First-principles data

With r²SCAN, we obtain for WTa2Mo2C5 (R3m) an average DOS within approximately ±0.2 eV of the Fermi level of 0.448 states/eV per atom.

Calculations on PdPtAgHf (Pmmm, No. 47) with SevenNet-l3i5 (machine-learned potential) (remark: doubtful: it relaxed to a cell whose proportions differ from the given one's by over 8%) yield a lowest optical phonon frequency at Γ (imaginary shown as negative) of 68.18 cm^-1.

Calculations on the Ga0.125In0.875As/InP0.1875As0.8125 heterojunction on a (001) InAs substrate with HSE06 with spin–orbit coupling yield a ΔE_c (InP0.1875As0.8125 relative to Ga0.125In0.875As) of 0.091 eV, a ΔE_v (Ga0.125In0.875As relative to InP0.1875As0.8125) of 0.082 eV, a calculated energy gap of Ga0.125In0.875As of 0.256 eV and a calculated energy gap of InP0.1875As0.8125 of 0.429 eV.

With PBEsol, we obtain for Cd4Mg2SeTe5 (P3m1, No. 156) a ΔE_f of -0.56 eV atom⁻¹.

Calculations on Mn4Ho8Ba5O21 (I4/m, No. 87) with r²SCAN+U yield a stiffness coefficient c16 of 6.7 GPa.

With r²SCAN, we obtain for MnCrSi4 (P6222, No. 180) a ΔE_f of -0.19 eV atom⁻¹.

With r²SCAN, we obtain for PtBa2O4 (I41/acd, No. 142) a principal EFG component V_zz at the Ba site of 6.38 ×10²¹ V/m², an electric field gradient asymmetry η at the barium nucleus of 0.35, an abs(C_Q) for Ba of 36.4 MHz and a highest pure quadrupole resonance frequency of barium of 18.6 MHz.

Calculations on ZrCaSe3 (P21/m, No. 11) with r²SCAN yield a crystal density of 4.54 g/cm3, a signed distance to the hull of all other phases (positive above) of 57 meV atom⁻¹, a cohesive energy (E_coh) of 4.89 eV atom⁻¹ and a total DOS at the Fermi energy of 0.08 per eV per atom.

With r²SCAN, we obtain for Au3Ca5 (I4/mcm, No. 140) a ΔE_f of -0.71 eV atom⁻¹.

Calculations on HfSc2YS6 (R3, No. 146) with r²SCAN yield a N(E_F) including spin-orbit coupling of 0.49 per eV per atom and a cohesive energy including spin-orbit coupling of 5.64 eV atom⁻¹.

Calculations on Rh2NiBa (R3m, No. 160) with r²SCAN with spin–orbit coupling yield an orbital moment of Ni for a-axis magnetisation of 0.060 μ_B.

Calculations on LaSc4Ag5 (P4/mmm) with r²SCAN yield a bulk modulus K of 80 GPa.

With r²SCAN, we obtain for the CuPt2Co2(010) surface (Imm2, No. 44) (t_film = 7.2 Å) an average DOS within approximately ±0.2 eV of the Fermi level of 0.688 states/eV per atom, a spin polarisation of the electronic states near the Fermi level of -50.15 % and a highest spin magnetic moment among all atomic sites of 2.161 μ_B.

Calculations on the Hf2B2N(01-18) surface (R-3m, No. 166) with PBEsol yield a work function φ of 3.96 eV.

With r²SCAN, we obtain for GaTiZr (P4/nmm, No. 129) a 4d-projected electron count per Zr site in the occupied bands of 3.0, a DOS-weighted average of E − E_F over occupied Zr 4d states of -1.33 eV, a 3d-projected electron count per Ti site in the occupied bands of 2.9, a DOS-weighted average of E − E_F over occupied Ti 3d states of -1.20 eV, a 4s-projected electron count per Ga site in the occupied bands of 1.2 and a DOS-weighted average of E − E_F over occupied Ga 4s states of -6.46 eV.

With PBEsol, we obtain for AuAgCuIn (P3m1) a ΔE_f of 0.07 eV atom⁻¹.

Calculations on the GaCoY(10-10) surface (P-62m, No. 189) (t_film = 6.0 Å) with HSE06 yield an average DOS within approximately ±0.2 eV of the Fermi level of 0.333 states/eV per atom.

With HSE06 with spin–orbit coupling, we obtain for electrons in SrCaTe2 (R-3m) a Seebeck coefficient at 900 K and a carrier concentration of 1e+18 cm⁻³ of -622 μV/K, a Seebeck coefficient at 900 K and a carrier concentration of 1e+19 cm⁻³ of -424 μV/K, a Seebeck coefficient at 900 K and a carrier concentration of 1e+20 cm⁻³ of -232 μV/K and a Seebeck coefficient at 900 K and a carrier concentration of 1e+21 cm⁻³ of -81 μV/K.

Calculations on rock salt HgTe (Fm-3m, No. 225) with r²SCAN+rVV10 yield an average atomic basin volume of mercury from Bader analysis of 24.3 Å3 and an average atomic basin volume of tellurium from Bader analysis of 30.9 Å3.

Calculations on Zr2ScN3 (P63mc, No. 186) with r²SCAN yield a phonon-limited resistivity at 300 K along the most conductive direction (r2SCAN) of 23.81 μΩ cm, a ratio of the largest to the smallest principal resistivity calculated with r2SCAN of 1.49, a phonon contribution to the resistivity at 77 K (Ziman formula, r2SCAN meta-GGA) of 1.66 μΩ cm, a temperature coefficient of the phonon-limited resistivity at 300 K of 0.486 % per K, a Drude momentum relaxation time at T = 300 K calculated with r²SCAN of 23.3 fs and an unscreened plasma frequency ω_p from the r²SCAN functional of 2.63 eV.

With r²SCAN with HSE06 band edges, we obtain for Mg vacancy in MgB9N (R-3m) (remark: further charges may be stable) a number of unpaired spins in charge state -1 of 1 and a number of unpaired spins in charge state -2 of 0.00.

With r²SCAN, we obtain for the CuAl2-type NiTa2(101) surface (I4/mcm, No. 140) (spin-restricted) a work function φ of 4.34 eV.

Calculations on the yttrium–phosphorus complex (Y_Hf–P_Si) in hafnon (HfSiO4) with r²SCAN yield a lowest total energy found for defects 4.65 Å apart minus that of the nearest pair in the 0 charge state of 0.24 eV.

With r²SCAN+U, we obtain for weberite-type CrNiAg2F7 (Imma, No. 74) an Ag a-axis RMS displacement at 298 K of 0.122 Å, an rms displacement of Ag along the b axis at 298 K of 0.140 Å, an rms thermal displacement of Ag atoms parallel to c at 298 K of 0.156 Å, a Ni a-axis RMS displacement at 298 K of 0.083 Å, an rms displacement of Ni along the b axis at 298 K of 0.089 Å and an rms thermal displacement of Ni atoms parallel to c at 298 K of 0.095 Å.